crystal	symmetry	observed	theory	remark	result
Ru6GeAs	R-3m, no. 166	-	PET-OMat-S (machine-learned potential)	-	C11 363.8 GPa; C12 237.1 GPa; C13 139.1 GPa; C33 355.0 GPa; C44 -137.6 GPa
ZnLuCsS3	Cmcm, no. 63	-	r²SCAN	-	ρ_calc 4.90 g/cc; formation energy with respect to competing phases -31 meV per atom; cohesive energy 4.31 eV per atom
NbNBr	R-3m, no. 166	-	r²SCAN	-	ρ_calc 5.70 g/cc; formation energy with respect to competing phases 26 meV per atom; cohesive energy 5.33 eV per atom; density of states at the Fermi energy 0.29 per eV per atom
PtBeSi	Pnma	-	r²SCAN	-	ΔHf -0.36 eV per atom
CoThB	P4/nmm, no. 129	-	r²SCAN	the magnetic order is undecided	magnetic moment 0.09 μB per atom
ScCuBaSe3	Cmcm, no. 63	-	HSE	-	magnetic moment 0.00 μB per atom
fcc Ag	-	bulk modulus = 103.6 GPa (fcc, 298 K)	GGA-PBEsol	-	compression modulus 119 GPa
InLuRb2F6	Fm-3m, no. 225	-	r²SCAN+rVV10	-	ρ_calc 4.72 g/cc; formation energy with respect to competing phases 139 meV per atom; cohesive energy 4.68 eV per atom
SnAl2SrO6	R32, no. 155	-	TPSS	-	calculated energy band gap 0.74 eV
VTiC2	P4/mmm, no. 123	-	GGA-PBE	-	D(E) averaged from about 0.2 eV below to about 0.2 eV above EF 0.434 states/eV per atom; average vF 4.252 10⁵ m/s
rock-salt SrO	Fm-3m	band gap = 5.8 eV	GGA-PBE	-	calculated energy band gap 3.28 eV
CdTe containing 10^18 P atoms/cm³, grown at 600 °C and anion richness 0.2 (0 = anion-poor, 1 = anion-rich)	-	-	VASP (PBEsol)	-	log10 of the hole concentration in cm⁻³ 17.86; base-10 logarithm of the equilibrium solubility in cm⁻³ 18.85; dopant supersaturation -0.214 eV
ZrWN	P4/nmm	-	PET-MAD-S 1.6 (machine-learned potential)	without LO-TO splitting	maximum zone-center phonon frequency (no LO-TO splitting) 425 cm^-1
laurionite-type PbOHI	-	-	r²SCAN+rVV10	-	ΔHf -1.07 eV per atom
PdKAs	P4/nmm, no. 129	-	r²SCAN+rVV10	-	ρ_calc 5.11 g/cc; formation energy with respect to competing phases 70 meV per atom; cohesive energy 3.27 eV per atom; density of states at the Fermi energy 0.71 per eV per atom
Hf2TiC2N	P-3m1	-	PET-OMAD-S (machine-learned potential)	-	C44 195.5 GPa; Poisson's ratio (Voigt–Reuss–Hill average) 0.205; longitudinal sound speed in the polycrystalline material 6.620 km s⁻¹; polycrystalline transverse sound velocity 4.033 km s⁻¹; elastic Debye temperature θD 592.1 K